{"formula": "Sc2Co2MnFeGe4", "sg": "C222", "xc": "r2SCAN meta-GGA", "remark": "not the ground state", "total magnetic moment per formula unit [μB]": 8.75}
{"formula": "yttrium scandium oxide YScO₃", "sg": "Pnma", "xc": "r2SCAN meta-GGA", "net magnetic moment [μB per formula unit]": 0.00}